Calculated properties

Q: What does r2SCAN + SOC give for holes in the valence band of GaSr3N3 [P63/m, No. 176] (remark: The undoped crystal's own electrons and holes change the coefficient by 10 μV/K or more up to 10¹⁹ per cm³ at 900 K, and the second set's often at heavier doping and lower temperature too. Those values, of which some even have their sign reversed, hang on the gap, and on giving electrons and holes the same relaxation time. r2SCAN usually makes a gap too narrow. HSE06 gives these bands a gap of 1.43 eV)?
A: The 900 K Seebeck coefficient when doped to 1e+18 carriers per cubic centimeter is -175 uV/K, the 900 K Seebeck coefficient when doped to 1e+19 carriers per cubic centimeter is 578 uV/K, the 900 K Seebeck coefficient when doped to 1e+20 carriers per cubic centimeter is 434 uV/K and the 900 K Seebeck coefficient when doped to 1e+21 carriers per cubic centimeter is 241 uV/K.

Q: What does HSE06 + SOC give for holes in the valence band of trigonal tellurium?
A: The 900 K Seebeck coefficient when doped to 1e+18 carriers per cubic centimeter is 118 uV/K, the 900 K Seebeck coefficient when doped to 1e+19 carriers per cubic centimeter is 358 uV/K, the 900 K Seebeck coefficient when doped to 1e+20 carriers per cubic centimeter is 250 uV/K and the 900 K Seebeck coefficient when doped to 1e+21 carriers per cubic centimeter is 108 uV/K.